DFT results

| Compound | Symmetry | Theory | Remark | Result |
|---|---|---|---|---|
| Ag3Fe3MnO8 | R-3m | r²SCAN | another spin order may be lower | magnetic moment 12.0 μB/formula unit |
| TiSr2SiO6 | No. 2 | r²SCAN | - | total spin moment per formula unit 0.00 μB |
| CoRhMg2Sb2 | No. 72 | PBEsol | - | total magnetic moment 0.95 μB per formula unit |
| Au3AgPd4Ni2 | No. 51 | r²SCAN+rVV10 | the magnetic order is undecided | magnetic moment 0.00 μB per formula unit |
| SnScNaO4 | No. 26 | LDA | - | net moment 0.00 μB/formula unit |
| Mn2Ge | No. 69 | LDA | other calculations of this phase find no net moment | magnetic moment 6.08 μB per formula unit |
| La12Al5Sn | Immm | r²SCAN | - | magnetic moment 0.83 μB per formula unit |
| orthorhombic MgLiN | - | PBE | - | total spin moment 0.00 μB/formula unit |
| CuIn2PS2 | I-4m2 | r²SCAN | - | magnetic moment 0.00 μB/formula unit |
| Mn3Ti2V3O12 | P1 | r²SCAN+rVV10 | - | total spin moment 2.02 μB per formula unit |
| W2LiO6 | No. 71 | r²SCAN | - | total magnetic moment per formula unit 0.00 μB |
| InIrCoSc | No. 216 | r²SCAN | - | magnetic moment 0.00 μB/formula unit |